When CaLaNi2Si4 (Amm2) is calculated with HSE06, the volume of the conventional unit cell is 276.5 Å³ and the number of atoms in the cell is 16.
When Lu2HSe (P4/nmm, #129) is calculated with r2SCAN, the volume of the unit cell is 152.2 Å³ and the number of atoms in the cell is 8.
When WCo5 (Cmmm) is calculated with MACE-MPA-0 (machine-learned potential), the cell volume V (12 atoms) is 136.6 Å³.
When Ti4Ni7AgAl4 (P-43m) is calculated with PBEsol, the unit cell volume (16 atoms) is 205.5 Å³.
We ran PET-OMat-S (machine-learned potential) on VTaTiC3 (P3m1, #156) and found that its unit cell volume is 61.01 Å³ and its number of formula units Z is 1.
When TaSbS5 (Pm) is calculated with PBE, the cell volume V is 255.4 Å³, the number of formula units Z is 1 and the volume per atom is 36.48 Å³.
When PdAsO4 (I41md, #109) is calculated with SevenNet-0 (machine-learned potential), the conventional cell volume is 258.2 Å³ and the number of atoms in the cell is 24.
When HfZrTa2N6 (Amm2, #38) is calculated with r2SCAN, the volume of the conventional unit cell is 222.0 Å³ and the number of formula units Z is 2.